Zn2GaSbN4 (space group Pc, No. 7), temperature: 300; r²SCAN; lattice thermal conductivity in its best direction at 300 K by the Boltzmann equation in r2SCAN: 57.62 W/(m K); mean lattice thermal conductivity with one isotope of each element at 300 K by the Boltzmann equation in r2SCAN: 56.69 W/(m K); share of the heat-carrying phonons' scattering that is by four-phonon collisions at 300 K by the Boltzmann equation in r2SCAN: 5 %; free path beyond which half of the heat is carried at 300 K by the Boltzmann equation in r2SCAN: 427.2 nm
Cu2MnGaSe4 (space group I-4, No. 82); LDA; calculated band gap: 0.00 eV
GaTeCl (space group Pnma, No. 62); r²SCAN+rVV10; calculated least direct gap: 2.72 eV
elpasolite K2NaAlF6, under biaxial strain of -2% in the (111) plane; PBEsol; static dielectric constant: 6.9
CdAlS2 (space group C2/m); r²SCAN+D4; volume: 24.5 Å³ per atom
CsKAgSbCl6 (space group P42/mmc); PET-OMat-S (machine-learned potential); lowest optical phonon at the zone centre (negative if imaginary): -62.45 cm⁻¹
Sr3Ni7Si4 (space group P6_3/mmc, No. 194); r²SCAN+rVV10, from the Fermi surface; mean plasma frequency: 5.11 eV
NaSrCu2P2 (space group P-3m1, No. 164); phonons alone in r²SCAN, at 300 K; mean free path of electrons at 300 K in r2SCAN: 19.1 nm
Cu5O2(PO4)2 (space group P-1); r²SCAN; formation energy: -1.45 eV per atom
α-Bi2O3 (space group P2_1/c, No. 14); HSE06; calculated least direct gap: 3.58 eV; vs experiment: Bi2O3 (β, tetragonal, P-421c): band gap = 2.58 eV
ZnSe; PBEsol; mean lattice thermal conductivity at 300 K: 19.67 W/(m K); mean lattice thermal conductivity at 300 K with a single isotope of each element: 20.69 W/(m K); vs experiment: thermal conductivity = 18 W/(m K) (polycrystal, CVD)
TiS2 (space group P-3m1), sheet, 5 layers; LDA; cleavage energy: 0.40 J/m²
Cd2HfF8 (space group I-42m, No. 121); r²SCAN+rVV10; magnetic moment: 0.00 μB per atom
CsBeBN2 (space group Pmc2_1, No. 26); r²SCAN+rVV10; density: 4.15 g/cm³; cohesive energy: 5.15 eV/atom
TlTeOF5 (space group Cm, No. 8); r²SCAN+rVV10; formation energy: -1.98 eV per atom
orthorhombic NiSi (space group Pnma, No. 62), (001) face, film thickness 11.2 Å; PBE; work function: 4.46 eV; vs experiment: NiSi (Pnma): work function = 4.82 eV
Ni4Zn3Ge5 (space group P-43m); PBEsol; density: 7.55 g/cm³; states at Fermi level: 0.44 per eV per atom
L12 YIn3, +1% biaxial strain parallel to (001), zero out-of-plane strain; PET-OMat-S (machine-learned potential); lowest optical phonon at the zone centre (negative if imaginary): 82.51 cm⁻¹
CoCuAl3 (space group P3m1, No. 156); r²SCAN; formation energy: -0.39 eV per atom
Sc3BeC (space group Pm-3m); r²SCAN; bulk modulus: 99 GPa
NaLaRhH6 (space group P4_2/mmc, No. 131); r²SCAN+rVV10; formation energy: -0.54 eV per atom
Al2VO4 (space group Imma, No. 74); PBE; magnetic moment: 0.43 μB per atom
NaCeSi2N4 (space group I-4); PBE; formation energy: -1.04 eV per atom
KLiSe (space group P4/nmm, No. 129); r²SCAN+rVV10 (remark: without LO-TO splitting); highest zone-center phonon: 377 cm⁻¹